* C11H17Cl3O4 [P21]: r²SCAN+rVV10 shifted to the HSE06 gap refractive index at long wavelengths 1.61, electronic permittivity 2.60, refractive index at 589 nm 1.63, birefringence at long wavelengths 0.087, birefringence at 589 nm 0.091, Abbe number 64
* MgAl2TeO6 [C2/c]: r2SCAN meta-GGA rms displacement at 298 K (Te, a) 0.068 Å, rms displacement at 298 K (Te, b) 0.060 Å, rms displacement at 298 K (Te, c) 0.065 Å, rms displacement at 298 K (O, a) 0.083 Å, rms displacement at 298 K (O, b) 0.082 Å, rms displacement at 298 K (O, c) 0.077 Å
* Sr2PtBr [P21/m]: r²SCAN+rVV10 field gradient Vzz (Br) -1.16 ×10²¹ V/m², field gradient's asymmetry (Br) 0.50, quadrupole coupling size (Br) 8.66 MHz, highest NQR line (Br) 4.51 MHz
* YAgSe2 [P3m1], temperature: 300: Boltzmann equation in r²SCAN mean width of the phonons, as a share of their frequency, at 300 K by the Boltzmann equation in r2SCAN 9.10 %
* C13H8Br2ClNO [P-1, No. 2]: r²SCAN+SOC valence spin splitting 0.00 meV, valence spin splitting coefficient α 0.00 eV Å, conduction spin splitting 0.00 meV, conduction spin splitting coefficient α 0.00 eV Å
* NbTi2Si2C5 [P3m1, No. 156], germanium on the silicon site (site 1 of 2), substitution level 1/8: r2SCAN meta-GGA lattice constant a 3.247 Å, lattice constant c 13.50 Å, mean distance from the doped site to its 4 nearest neighbours 2.007 Å, change in volume per atom 0.771 %
* Sr2AuZn [R3m, No. 160]: r2SCAN meta-GGA density of states within about 0.2 eV of the Fermi level 0.700 states/eV per atom, mean Fermi velocity 5.221 10⁵ m/s
* BiAsS3 [P1, No. 1]: r²SCAN+rVV10 energy of formation -0.30 eV per atom